DFT results

| Formula | Symmetry | System | Method | Remark | Result |
|---|---|---|---|---|---|
| sulvanite-type copper vanadium telluride | P-43m | Te interstitial, growth conditions giving the lowest defect formation energy | r²SCAN+rVV10 with HSE06 band edges | further charges may be stable | formation energy in the +2 charge state with the Fermi level at the valence band maximum 1.95 eV; formation energy in the +1 charge state with the Fermi level at the valence band maximum 2.24 eV; formation energy in the 0 charge state with the Fermi level at the valence band maximum 2.86 eV; formation energy in the -1 charge state with the Fermi level at the valence band maximum 3.41 eV; formation energy in the -2 charge state with the Fermi level at the valence band maximum 5.38 eV |
| silicon disulfide | P2₁/c | missing Si atom, growth conditions giving the lowest defect formation energy | r²SCAN+rVV10 with HSE06 band edges | further charges may be stable | formation energy in the -4 charge state with the Fermi level at the valence band maximum 16.05 eV |
| Ag3BO3 | R-3c | Si on B's site, in equilibrium with the phases into which the crystal would decompose | r²SCAN with HSE06 band edges | - | formation energy in the +1 charge state with the Fermi level at the valence band maximum 1.69 eV; formation energy in the 0 charge state with the Fermi level at the valence band maximum 3.68 eV; formation energy in the -1 charge state with the Fermi level at the valence band maximum 4.95 eV |
| alpha-molybdenum(VI) oxide | Pnma | Ta-on-Mo substitution, chemical potentials set by the host's decomposition products | r²SCAN+rVV10 with HSE06 band edges | further charges may be stable | formation energy in the +2 charge state with the Fermi level at the valence band maximum -0.08 eV; formation energy in the +1 charge state with the Fermi level at the valence band maximum 1.13 eV; formation energy in the 0 charge state with the Fermi level at the valence band maximum 2.24 eV; formation energy in the -1 charge state with the Fermi level at the valence band maximum 3.65 eV |
| yttrium molybdate | P-42₁m | Co-on-Mo substitution, lattice site 4e (0.21, 0.71, 0.64), growth environment where the defect forms most readily | r²SCAN with HSE06 band edges | - | formation energy in the +1 charge state with the Fermi level at the valence band maximum 3.31 eV; formation energy in the 0 charge state with the Fermi level at the valence band maximum 4.74 eV; formation energy in the -1 charge state with the Fermi level at the valence band maximum 6.90 eV; formation energy in the -2 charge state with the Fermi level at the valence band maximum 10.04 eV; formation energy in the -3 charge state with the Fermi level at the valence band maximum 14.86 eV |
| RhSF | P3m1 | N on S's site, in the growth that favours it most | r²SCAN+rVV10 with HSE06 band edges | - | formation energy in the +1 charge state with the Fermi level at the valence band maximum 1.54 eV; formation energy in the 0 charge state with the Fermi level at the valence band maximum 2.17 eV; formation energy in the -1 charge state with the Fermi level at the valence band maximum 3.75 eV |
| Ba₂Sc₂(B₂O₅)(BO₃)₂ | C2/c | Mg-on-Sc substitution, Wyckoff 4a (0, 0, 0), at the chemical potential limit that most favors the defect | r²SCAN with HSE06 band edges | further charges may be stable | formation energy in the 0 charge state with the Fermi level at the valence band maximum 1.00 eV; formation energy in the -1 charge state with the Fermi level at the valence band maximum 2.35 eV |
| Cu₂ZnSiTeS₃ | Cm | Pm-on-Cu substitution, growth conditions giving the lowest defect formation energy | r²SCAN with HSE06 band edges | further charges may be stable | formation energy in the +2 charge state with the Fermi level at the valence band maximum 1.63 eV; formation energy in the +1 charge state with the Fermi level at the valence band maximum 2.69 eV; formation energy in the 0 charge state with the Fermi level at the valence band maximum 4.26 eV |
| K₃Al₂As₃ | P2₁/m | Mn-on-Al substitution, growth conditions giving the lowest defect formation energy | r²SCAN+rVV10 with HSE06 band edges | - | formation energy in the -2 charge state with the Fermi level at the valence band maximum 3.59 eV |
| ordered Sc₀.₁₂₅Ga₀.₈₇₅N | Cm | Ga interstitial, growth conditions giving the lowest defect formation energy | r²SCAN with HSE06 band edges | further charges may be stable | formation energy in the +2 charge state with the Fermi level at the valence band maximum 1.55 eV; formation energy in the +1 charge state with the Fermi level at the valence band maximum 3.75 eV |
| ordered Mg₀.₇₅Hg₀.₂₅S | P-43m | S interstitial, growth conditions giving the lowest defect formation energy | r²SCAN with HSE06 band edges | further charges may be stable | formation energy in the +4 charge state with the Fermi level at the valence band maximum 0.52 eV; formation energy in the +3 charge state with the Fermi level at the valence band maximum 0.27 eV; formation energy in the +2 charge state with the Fermi level at the valence band maximum -0.11 eV; formation energy in the +1 charge state with the Fermi level at the valence band maximum 0.70 eV; formation energy in the 0 charge state with the Fermi level at the valence band maximum 1.45 eV; formation energy in the -2 charge state with the Fermi level at the valence band maximum 7.45 eV |
| STO | R-3c | Ti interstitial, growth conditions giving the lowest defect formation energy | r²SCAN with HSE06 band edges | further charges may be stable; By its imaginary polar vibration the perfect crystal would distort at 0 K, and these numbers are for the undistorted form | formation energy in the +4 charge state with the Fermi level at the valence band maximum -8.24 eV; formation energy in the +3 charge state with the Fermi level at the valence band maximum -5.57 eV |
| fergusonite yttrium niobate | - | Y interstitial, growth conditions giving the lowest defect formation energy | r²SCAN with HSE06 band edges | further charges may be stable | formation energy in the +3 charge state with the Fermi level at the valence band maximum -5.73 eV; formation energy in the +2 charge state with the Fermi level at the valence band maximum -2.34 eV; formation energy in the +1 charge state with the Fermi level at the valence band maximum 1.44 eV |
| zinc telluride | F-43m | Te interstitial, growth conditions giving the lowest defect formation energy | r²SCAN+rVV10 with HSE06 band edges | - | formation energy in the +2 charge state with the Fermi level at the valence band maximum 2.43 eV; formation energy in the +1 charge state with the Fermi level at the valence band maximum 2.20 eV; formation energy in the 0 charge state with the Fermi level at the valence band maximum 2.58 eV; formation energy in the -1 charge state with the Fermi level at the valence band maximum 5.57 eV; formation energy in the -2 charge state with the Fermi level at the valence band maximum 8.09 eV |
| β-NaFeO2-type lithium indium selenide | - | Mg-on-In substitution, growth conditions giving the lowest defect formation energy | r²SCAN+rVV10 with HSE06 band edges | - | formation energy in the +1 charge state with the Fermi level at the valence band maximum 0.82 eV; formation energy in the 0 charge state with the Fermi level at the valence band maximum 1.14 eV; formation energy in the -1 charge state with the Fermi level at the valence band maximum 1.69 eV |
| Cu4Zr7S16 | R3m | P on S's site, site 9b at 0.17 0.83 0.26, in the growth that favours it most | r²SCAN with HSE06 band edges | - | formation energy in the +1 charge state with the Fermi level at the valence band maximum 0.81 eV; formation energy in the 0 charge state with the Fermi level at the valence band maximum 1.50 eV; formation energy in the -1 charge state with the Fermi level at the valence band maximum 2.27 eV |
| ordered Cd₀.₅Zn₀.₅Se | P3m1 | Se-on-Cd antisite, growth conditions giving the lowest defect formation energy | r²SCAN+rVV10 with HSE06 band edges | further charges may be stable | formation energy in the +2 charge state with the Fermi level at the valence band maximum 0.73 eV; formation energy in the +1 charge state with the Fermi level at the valence band maximum 0.94 eV; formation energy in the 0 charge state with the Fermi level at the valence band maximum 1.47 eV; formation energy in the -1 charge state with the Fermi level at the valence band maximum 2.87 eV; formation energy in the -2 charge state with the Fermi level at the valence band maximum 4.17 eV |
| 2H-tungsten disulfide | P6₃/mmc | N-on-S substitution, growth conditions giving the lowest defect formation energy | r²SCAN+rVV10 with HSE06 band edges | - | formation energy in the 0 charge state with the Fermi level at the valence band maximum 1.44 eV; formation energy in the -1 charge state with the Fermi level at the valence band maximum 1.73 eV |
| LaInGeS₄ | P2₁ | F-on-S substitution, Wyckoff 2a (0.01, 0.26, 0.78), at the chemical potential limit that most favors the defect | r²SCAN+rVV10 with HSE06 band edges | - | formation energy in the +1 charge state with the Fermi level at the valence band maximum 0.50 eV; formation energy in the -1 charge state with the Fermi level at the valence band maximum 2.16 eV |
| La₂WO₆ | Pmn2₁ | O interstitial, growth conditions giving the lowest defect formation energy | r²SCAN with HSE06 band edges | further charges may be stable | formation energy in the +3 charge state with the Fermi level at the valence band maximum -1.10 eV; formation energy in the +2 charge state with the Fermi level at the valence band maximum -0.19 eV; formation energy in the +1 charge state with the Fermi level at the valence band maximum 0.69 eV; formation energy in the 0 charge state with the Fermi level at the valence band maximum 2.09 eV; formation energy in the -1 charge state with the Fermi level at the valence band maximum 3.83 eV |
| half-Heusler TaCoSn | F-43m | N-on-Sn substitution, growth conditions giving the lowest defect formation energy | r²SCAN with HSE06 band edges | - | formation energy in the +1 charge state with the Fermi level at the valence band maximum 5.38 eV |
| Ti₂Ir₂BiAs | Pm | Ge-on-As substitution, Wyckoff 1a (0.99, 0, 0.51), at the chemical potential limit that most favors the defect | r²SCAN with HSE06 band edges | - | formation energy in the 0 charge state with the Fermi level at the valence band maximum 0.03 eV; formation energy in the -1 charge state with the Fermi level at the valence band maximum 0.04 eV |
| Na₂PdO₂ | Immm | H interstitial, growth conditions giving the lowest defect formation energy | r²SCAN with HSE06 band edges | - | formation energy in the +1 charge state with the Fermi level at the valence band maximum 0.58 eV; formation energy in the 0 charge state with the Fermi level at the valence band maximum 2.25 eV; formation energy in the -1 charge state with the Fermi level at the valence band maximum 4.28 eV |
| defect chalcopyrite zinc aluminum selenide | - | Se interstitial, growth conditions giving the lowest defect formation energy | r²SCAN with HSE06 band edges | - | formation energy in the +4 charge state with the Fermi level at the valence band maximum 1.28 eV; formation energy in the +3 charge state with the Fermi level at the valence band maximum 0.65 eV; formation energy in the +2 charge state with the Fermi level at the valence band maximum 0.42 eV; formation energy in the +1 charge state with the Fermi level at the valence band maximum 1.30 eV; formation energy in the 0 charge state with the Fermi level at the valence band maximum 2.20 eV; formation energy in the -2 charge state with the Fermi level at the valence band maximum 7.97 eV |
| YZnAsO | P4/nmm | missing O atom, growth conditions giving the lowest defect formation energy | r²SCAN with HSE06 band edges | further charges may be stable | formation energy in the +2 charge state with the Fermi level at the valence band maximum 0.69 eV; formation energy in the +1 charge state with the Fermi level at the valence band maximum 1.02 eV; formation energy in the 0 charge state with the Fermi level at the valence band maximum 2.12 eV |
| gittinsite (CaZrSi₂O₇) | - | Tm-on-Ca substitution, growth conditions giving the lowest defect formation energy | r²SCAN with HSE06 band edges | further charges may be stable | formation energy in the +1 charge state with the Fermi level at the valence band maximum -4.07 eV; formation energy in the 0 charge state with the Fermi level at the valence band maximum 1.03 eV |
| YAgTe₂ | P-42₁m | I-on-Te substitution, growth conditions giving the lowest defect formation energy | r²SCAN+rVV10 with HSE06 band edges | - | formation energy in the +1 charge state with the Fermi level at the valence band maximum 0.36 eV; formation energy in the 0 charge state with the Fermi level at the valence band maximum 1.79 eV |
| α-tin monosulfide | Pnma | H interstitial, growth conditions giving the lowest defect formation energy | r²SCAN+rVV10 with HSE06 band edges | - | formation energy in the +1 charge state with the Fermi level at the valence band maximum 0.91 eV; formation energy in the -1 charge state with the Fermi level at the valence band maximum 2.74 eV |
| CaAl2O4 | P21/c | Cl on O's site, site 4e at 0.49 0.66 0.56, in the growth that favours it most | r²SCAN with HSE06 band edges | - | formation energy in the +1 charge state with the Fermi level at the valence band maximum -1.46 eV; formation energy in the 0 charge state with the Fermi level at the valence band maximum 4.62 eV; formation energy in the -1 charge state with the Fermi level at the valence band maximum 9.32 eV |
| Sr₂Hf₃O₈ | C2/m | missing O atom, Wyckoff 4i, x = 0.4, y = 0, z = 0.54, growth conditions giving the defect its lowest formation energy | r²SCAN with HSE06 band edges | further charges may be stable | formation energy in the +2 charge state with the Fermi level at the valence band maximum -6.34 eV; formation energy in the +1 charge state with the Fermi level at the valence band maximum -3.02 eV; formation energy in the 0 charge state with the Fermi level at the valence band maximum 1.27 eV |
| Y₄N₂S₃ | Pnnm | C-on-N substitution, growth conditions giving the lowest defect formation energy | r²SCAN with HSE06 band edges | - | formation energy in the +3 charge state with the Fermi level at the valence band maximum -2.12 eV; formation energy in the -1 charge state with the Fermi level at the valence band maximum 3.79 eV |
| LaSb₃Te₆ | P2₁/m | missing Te atom, lattice site 2e (0.13, 0.25, 0.48), growth environment where the defect forms most readily | r²SCAN+rVV10 with HSE06 band edges | further charges may be stable | formation energy in the +2 charge state with the Fermi level at the valence band maximum 0.76 eV; formation energy in the +1 charge state with the Fermi level at the valence band maximum 1.24 eV; formation energy in the 0 charge state with the Fermi level at the valence band maximum 1.32 eV |